Computed values

Compound & Space group & Method & Result \\
\hline
BiTiF6 & R-3 & GGA-PBEsol & volume of the conventional unit cell (hexagonal axes, 24 atoms) 395.3 Å³ \\
Ag$_{2}$CdSiSe$_{3}$Te & Cm & HSE & cell volume V (16 atoms) 436.7 Å³ \\
alpha-BaV$_{2}$(P$_{2}$O$_{7}$)$_{2}$ & - & r2SCAN+U & volume of the conventional unit cell 1059 Å³; number of formula units Z 4 \\
Ba3AlO4F & I4/mcm & r²SCAN & unit cell volume 601.7 Å³; number of atoms in the cell 36; volume per atom 16.71 Å³ \\
RuAgCu2 & P2/m & PET-OMat-S (machine-learned potential) & conventional cell volume 55.71 Å³; number of formula units Z 1; volume per atom 13.93 Å³ \\
CaAg2Sb2 & Cmcm & r²SCAN & cell volume V (Z = 4) 486.2 Å³ \\
Ni8Zn3Hg3Ge2 & Amm2 & r²SCAN & unit-cell volume 426.5 Å³; number of atoms in the cell 32 \\
SnSi2O6 & C2 & rigid-ion Morse (force field) & unit cell volume (Z = 2) 266.8 Å³ \\
Fe-Ni-Al compound Fe$_{5}$Ni$_{6}$Al & Immm & GGA-PBEsol & cell volume 261.6 Å³; number of formula units Z 2 \\
lead zirconium oxide & R3c & PET-OMat-S (machine-learned potential) & cell volume (hexagonal axes) 444.2 Å³; number of atoms in the cell 30 \\
indium gallium oxide In$_{3}$GaO$_{6}$ & R3 & GGA-PBE & unit cell volume (hexagonal axes) 371.1 Å³; number of formula units Z 3 \\
lithium iridium oxide LiIrO$_{3}$ & C2/c & r²SCAN & conventional cell volume (40 atoms) 462.4 Å³; volume per atom 11.56 Å³ \\
InGaPAs & P3m1 & RPBE & unit cell volume 103.5 Å³; number of formula units Z 1; volume per atom 25.88 Å³ \\
Cd5BeSe4Te2 & P3m1 & r²SCAN & volume of the unit cell (12 atoms) 348.5 Å³ \\
Cs$_{2}$KZrOF$_{5}$ & I4mm & r²SCAN & volume of the conventional unit cell (Z = 2) 401.8 Å³ \\
barium zinc hafnium telluride Ba$_{2}$ZnHfTe$_{5}$ & Cmc2$_{1}$ & r2SCAN+rVV10 & cell volume V 1215 Å³; number of formula units Z 4 \\